First-principles data

According to r2SCAN+rVV10, HfTi2B6 (space group P6/mmm, No. 191) has a crystallographic density Dx of 6.97 g cm⁻³, an energy relative to competing phases of 23 meV per atom, a cohesive energy of 7.13 eV atom⁻¹ and a Fermi-level density of states of 0.11 per eV per atom.
At the DFT (r2SCAN) level, W2N (space group P6_3/mmc, No. 194) shows a superconducting gap parameter Δ of 0.50 meV, a relative spread of SC gap values of 50 %, a London magnetic penetration depth of 45 nm, a superconducting coherence length of 140 nm, an electronic heat capacity coefficient renormalised by electron-phonon coupling of 6.1 mJ/(K² mol of formula units) and a total DOS at the Fermi level (both spins) of 0.54 per eV per atom.
At the DFT (r2SCAN) level, an Y5Si3/Si(111) stack, with Sb segregation shows an interfacial energy of 0.01 J m⁻².
According to DFT (r2SCAN), TaON (space group C2/m, No. 12) has a total magnetic moment per atom of 0.00 μB/atom.
According to hybrid DFT (HSE06), TlCr3S5 (space group C2/m, No. 12) has a computed bandgap energy of 1.63 eV.
According to r2SCAN+rVV10, Fm-3m Ar(110) on F-43m SiC(110) has a W_sep of 0.114 J m⁻², a shortest interfacial contact distance of 3.18 angstrom and an interface dipole barrier of -0.336 eV.
According to r2SCAN+rVV10, Y4SiSb2 (space group I-42d, No. 122) has a worst-axis resistivity scaling figure of merit ρ0 × λ of 42.3 ×10⁻¹⁶ Ω m² and a current spin polarization of 76 %.
According to hybrid DFT (HSE06), a cadmium self-interstitial in Suzuki-type Na6CdCl8 (remark: further charges may be stable) has a (2+/+) charge transition level above the VBM of 3.48 eV, a (2+/+) charge transition level below the CBM of 2.12 eV, a (+/0) charge transition level above the VBM of 3.66 eV and a (+/0) charge transition level below the CBM of 1.94 eV.
According to DFT (r2SCAN), double perovskite Ba2InSbO6 has an E_hull of 0.0 meV per atom, a cohesive energy of 5.02 eV atom⁻¹, a crystallographic density Dx of 7.08 g cm⁻³ and a heat of formation with spin-orbit effects included of -2.404 eV atom⁻¹. Measurements on Ba2InSbO6 (tetragonal) find a density of 7.33 g/cm³.
At the DFT (r2SCAN) level, HfCu6Zn6 (space group Immm, No. 71) shows an optical dielectric constant (real part, 633 nm) of -15 and an imaginary part of the relative permittivity at 633 nm of 15.
At the r2SCAN+rVV10 level, Ba3Ge2Bi2 (space group Immm) shows a dip position in the reflection spectrum of 520 nm and a R at the reflectance dip of 33 %.
At the HSE06, corrected for spin-orbit coupling level, Tl2Hg3S4 (space group C2/c) shows a computed Eg^dir of 2.49 eV.
According to hybrid DFT (HSE06), SrCa8As6 (space group R-3, No. 148) has a computed bandgap energy of 2.05 eV.
At the hybrid DFT (HSE06) level, Ba4Bi2S (space group I4/mmm) shows a high-frequency dielectric constant of 9.03, a refractive index of 3.00, a birefringence of 0.145, an electronic zero-frequency reflectivity R(0) of 0.251 and an electronic polarizability of 53.8 Å³ per formula unit.
At the DFT (r2SCAN) level, Ag3CrO4Cl (space group P4/nmm, No. 129) shows a modulus of rigidity of 9.0 GPa, an E-modulus of 25.8 GPa, a Poisson's ratio ν of 0.44, a crystallographic density Dx of 5.54 g cm⁻³, an incompressibility K of 66.8 GPa and a universal elastic anisotropy index of 0.73.
According to Boltzmann equation in r2SCAN+rVV10, Bi2In4S9 (space group P21/m) has a ratio of coherence conductivity κc to total lattice thermal conductivity κL at 300 K (BTE with the r2SCAN functional) of 31.00 %, a κL anisotropy (max/min) at 300 K from the r²SCAN phonon BTE of 2.83, a minimum principal component of κph(300 K) from the BTE at the r²SCAN level of 0.52 W/mK, a mean relative phonon linewidth at 300 K (BTE, r2SCAN) of 4.60 % and an average lattice thermal conductivity at 300 K from the Boltzmann transport equation with r2SCAN of 0.84 W/mK.
At the r2SCAN with spin–orbit coupling level, BaAg2SnSe4 (space group I222) (remark: The undoped crystal's own electrons and holes change the coefficient by 10 μV/K or more up to 10¹⁸ per cm³ at 600 K and up to 10¹⁹ at 900 K, and the second set's often at heavier doping and lower temperature too. Those values hang on the gap, and on giving electrons and holes the same relaxation time. r2SCAN usually makes a gap too narrow. HSE06 gives these bands a gap of 0.88 eV) shows an intrinsic σ/τ along the a axis at 300 K of 0.00031 ×10¹⁸ per Ω m s, an intrinsic σ/τ along the a axis at 600 K of 0.052 ×10¹⁸ per Ω m s, an intrinsic σ/τ along the a axis at 900 K of 0.37 ×10¹⁸ per Ω m s, a ratio of b-axis electrical conductivity to relaxation time at 300 K without doping of 0.00026 ×10¹⁸ per Ω m s, a ratio of b-axis electrical conductivity to relaxation time at 600 K without doping of 0.044 ×10¹⁸ per Ω m s and a ratio of b-axis electrical conductivity to relaxation time at 900 K without doping of 0.32 ×10¹⁸ per Ω m s.
According to r2SCAN+rVV10, C13H10Br2N2 (space group C2/c, No. 15) has a nearest-neighbour C–H distance of 1.08 angstrom, a nearest-neighbour C–N distance of 1.16 angstrom, a nearest-neighbour spacing d(C–C) of 1.35 angstrom and a nearest-neighbour C–Br distance of 1.99 angstrom.
According to r2SCAN+rVV10, C5H9CdClN2S3(010) surface (space group P-1, No. 2) (S-terminated, with C, H, H and H beneath, from the bulk band edges) has a surface EA of 2.72 eV.
At the r2SCAN+U level, Rb2UPuO6 (space group Fm-3m) shows a spin splitting between the valence band edges of 0.80 eV and an opposite-spin CBM relative to the overall CBM of 0.22 eV.
At the r2SCAN+U+rVV10 level, NaAgMn2Br6 (space group R3, No. 146) shows an effective density of states for holes at T = 300 K of 1.2e+20 cm^-3, a spacing between the uppermost valence band and the next one of like spin of 0.00 eV and an E_VBM − E_VBM(opposite spin) of 0.04 eV.
At the r2SCAN+rVV10 level, Ba2SiS4 (space group Pnma, No. 62) (T = 300 K) shows a median mean free path (MFP) of heat-conducting phonons of 5.2 nm, a median group velocity of heat-carrying phonons of 1.7 km/s and a median lifetime of heat-carrying phonons of 3.0 ps.
According to r2SCAN+rVV10 with HSE06 band edges, O on S's site in BS2 (space group P21/c) (site 4e at 0.24 0.03 0.27, in the growth that favours it most) has a formation energy E_f of the defect with charge 0 for a Fermi level at the top of the valence band of 0.50 eV and a formation energy E_f of the defect with charge -2 for a Fermi level at the top of the valence band of 7.43 eV.
At the r2SCAN+rVV10 with HSE06 band edges level, a HfSe2/PdSe2 heterobilayer (remark: this method failed a lab check: barrier for holes) shows a valence band offset of PdSe2 with respect to HfSe2 of -0.110 eV.
At the hybrid DFT (HSE06) level, neutral antisite calcium on the silver sublattice in Ca3Ag2Zn7 (space group C2/m, No. 12) (36-atom cell, μi = μi(pure element)) (remark: doubtful: it includes the strain energy of another functional's geometry) shows a defect formation energy of 1.05 eV.
At the SCAN0 level, Ba4As2S (space group Fd-3m, No. 227) shows a computed bandgap energy of 2.23 eV.
At the r2SCAN with spin–orbit coupling level, SrMnFeC2 (space group I-4m2, No. 119) shows an orbital moment μL of Mn for spins parallel to the c axis of 0.001 μB.
At the r2SCAN+U level, Mn2TiO6(10-10) surface (space group P-31m, No. 162) (terminated by half a layer of MnO2, with half a layer of MnO2 and TiO2 beneath, from the bulk band edges) shows a surface ionisation energy of 7.40 eV.
According to DFT (r2SCAN), ordered Ba0.625Sr0.25Ca0.125 (space group Pmc2_1, No. 26) has a formation energy per atom of 0.01 eV atom⁻¹.
At the DFT (r2SCAN) level, Au4GaSn (space group C2/m, No. 12) shows an optical absorption per unit volume of a small spherical particle in water between 400 and 700 nm of 14 μm²/μm³ and an optical absorption per unit volume of a small spherical particle in water between 700 and 1350 nm of 2.9 μm²/μm³.
At the DFT (r2SCAN) level, SrNi2Ga2 (space group Fddd) shows a Sr 4d PDOS at EF (states/eV/Sr atom) of 0.35, a Ni 3d PDOS at EF (states/eV/Ni atom) of 0.52, a Ga 4s PDOS at EF (states/eV/Ga atom) of 0.047 and a Ga 4p PDOS at EF (states/eV/Ga atom) of 0.47.
At the r2SCAN with HSE06 band edges level, a calcium self-interstitial in CaP4O11 (space group Cmce, No. 64) (remark: further charges may be stable) shows an emission bandwidth at 300 K for hole capture by a center of charge 0 of 0.89 eV.